- Sc2PdAl in Fm-3m: r2SCAN electrons per atom (filled shells, Sc 3d) 1.8, band centre from the Fermi level (filled shells, Sc 3d) -2.04 eV, electrons per atom (filled shells, Pd 4d) 9.2, band centre from the Fermi level (filled shells, Pd 4d) -3.51 eV, electrons per atom (filled shells, Al 3p) 2.7, band centre from the Fermi level (filled shells, Al 3p) -2.27 eV
- Au2CuAl4 in C2/m, under an applied pressure of 1 GPa: PBEsol calculated band gap 0.00 eV